DFT results

crystal, symmetry, functional, result
MnFe₂PtCo₂, P2/m, DFT-r2SCAN, volume of the unit cell (6 atoms) 76.39 Å³; volume per atom 12.73 Å³
CaY₂S₄, I-4m2, r2SCAN+rVV10, volume of the conventional unit cell 341.3 Å³; number of formula units Z 2
Na2B8O13, P21/c, "PET-OMat (a learned potential that was trained on PBE), at its own relaxed structure and not DFT's", cell volume V 1038 Å³; number of atoms in the cell 92; volume per atom 11.28 Å³
TlCr₅Se₈, C2/m, DFT-PBEsol, unit cell volume 548.0 Å³; number of atoms in the cell 28; volume per atom 19.57 Å³
Sr₄P₂Te, R-3m, DFT-HSE06, "volume of the conventional unit cell (hexagonal axes, 21 atoms) 708.3 Å³"
RbNbSe₃, Amm2, SevenNet-l3i5 (machine-learned potential), cell volume V 286.2 Å³; number of atoms in the cell 10
VNO₅, P4/nmm, PET-OMat-S+D3(BJ) (machine-learned potential), unit cell volume 149.2 Å³; number of atoms in the cell 14
MnP-type PdSi, -, DFT-r2SCAN, volume of the unit cell 118.1 Å³; number of formula units Z 4; volume per atom 14.76 Å³